Simulation summary

Within DFT-r2SCAN, LaPd5As2 in Immm (remark: metallic, and in good metals electrons carry most of the heat) is found to have a B/G of 5.24, a vl of 4.20 km/s, a vt of 1.64 km/s, a mean sound speed of 1.85 km/s, a Debye temp. of 211 K and a glass limit of κ_lat of 0.61 W/m·K.

Within r²SCAN+U+rVV10, V3O7 (trivanadium heptoxide) in #59 is found to have a B/G of 1.63, a vl of 6.06 km/s, a vt of 3.52 km/s, a mean sound speed of 3.91 km/s, a Debye temp. of 507 K and a glass limit of κ_lat of 1.4 W/m·K.